Simulation summary

Within r²SCAN, Dy2O2(SO4) [C2/c] (at 300 K) is found to have a cutoff frequency for 50% of the phonon heat transport in 100 nm grains of 90 1/cm and a cutoff frequency for 90% of the phonon heat transport in 100 nm grains of 426 1/cm.
Within r²SCAN, gallium selenite [P63/m] (evaluated at temperature T = 300 K) is found to have a cutoff frequency for 50% of the phonon heat transport in 100 nm grains of 57 1/cm and a cutoff frequency for 90% of the phonon heat transport in 100 nm grains of 166 1/cm.
Within r2SCAN+rVV10, Cs2Sn2O3 [Pnma] (at 300 K) is found to have a cutoff frequency for 50% of the phonon heat transport in 100 nm grains of 31 1/cm and a cutoff frequency for 90% of the phonon heat transport in 100 nm grains of 232 1/cm.
Within r²SCAN, Cd4OS3 [Pmn21] (evaluated at temperature T = 300 K) is found to have a cutoff frequency for 50% of the phonon heat transport in 100 nm grains of 50 1/cm and a cutoff frequency for 90% of the phonon heat transport in 100 nm grains of 111 1/cm.